First-principles data

compound & symmetry & system & functional & remark & result \\
\hline
AgZn2 & P-3m1 & on the lattice of PtZn2 & r2SCAN & - & theoretical band gap 0.0 eV \\
AgSeF5 & Pnma, no. 62 & - & r²SCAN+rVV10 & - & effective hole mass along the crystallographic c axis 6.2 m₀; b-axis hole effective mass 24 m₀ \\
nickel manganite & Imma, no. 74 & - & r²SCAN+U & without LO-TO splitting & ω_max(Γ) 610 1/cm \\
BaNdGaO4 & P212121 & N on O's site, site 4a at 0.16 0.75 0.47 & r²SCAN with HSE06 band edges & - & emission bandwidth at room temperature for electron capture by a center of charge 0 0.58 eV \\
C22H42N4NiO6 & P-1, no. 2 & - & r²SCAN+rVV10 & - & mean Bader charge on nitrogen atoms -1.10 e; mean Bader charge on hydrogen atoms 0.08 e; mean Bader charge on nickel atoms 1.22 e; mean Bader charge on carbon atoms 0.34 e; mean Bader charge on oxygen atoms -1.28 e \\
CoIr5 & C2/m, no. 12 & - & r2SCAN & - & Co spin moment magnitude (with SOC) 1.96 μ_B \\
Ca2AgBi & P4/mmm, no. 123 & - & r²SCAN+rVV10 & - & spectral width of the indefinite-permittivity range 0.00 eV; mean imaginary dielectric constant ε₂ due to interband transitions at wavelengths of 800 to 2500 nm 24 \\
SrMgVF6 & P-31c & - & r²SCAN+U & - & NN Mg–F separation 1.99 angstrom; NN V–F separation 2.08 angstrom; NN Sr–F separation 2.44 angstrom \\